DFT results

derived from HSE06 and from an estimate of the branch point (r2SCAN) predicts that orthorhombic BiMgZnInO6 in Pna21, orthorhombic has a shifted height of the branch point above the conduction-band bottom of 1.150 eV.